DFT results

Compound	Symmetry	Theory	G-modulus [GPa]	Elastic modulus (E) [GPa]
Ag3NbS4	P-43m	r2SCAN meta-GGA	11	30
monoclinic Al2Te4O11	P2_1/c	r²SCAN+D4	43	105